Calculations on SrNiRuGe<sub>2</sub> [I-4m2] with r2SCAN yield a volume of the unit cell of 185.7 Å³ and a number of formula units Z of 2.
Calculations on Au2HgSiTe4 [I-42m] with r2SCAN yield a conventional cell volume of 495.4 Å³, a number of atoms in the cell of 16 and a volume per atom of 30.96 Å³.